Simulation summary

orthorhombic Pd2Ni in Pnma, No. 62, FM by PBEsol → calculated electronic band gap 0.00 eV
alpha-La2W2O9, chlorine incorporated on the oxygen sublattice, Wyckoff position 2i (0.23, 0.82, 0.09) by r²SCAN with HSE06 band edges (remark: further charges may be stable) → emission linewidth at 300 K for hole capture by the 0 charge state 0.62 eV